Task: estimate the SevenNet-l3i5+D3(BJ) (machine-learned potential) result for rhombohedral Ga1 In1 Se2 (space group R3m).
Answer: unit cell volume (hexagonal axes) 322.5 Å³, number of atoms in the cell 12 and volume per atom 26.88 Å³

Task: estimate the PET-MAD-S 1.6 (machine-learned potential) result for CsCl-type TiOs.
Answer: unit cell volume (Z = 1) 29.48 Å³

Q: What does DFT (r2SCAN) give for trigonal C1 Hf6 N5 (space group P-3m1)?
A: The unit cell volume is 139.8 Å³, the number of atoms in the cell is 12 and the volume per atom is 11.65 Å³.

Q: What does r²SCAN+SOC give for Cd4AgAl3 (space group P4/mmm)?
A: The unit cell volume is 153.7 Å³ and the number of atoms in the cell is 8.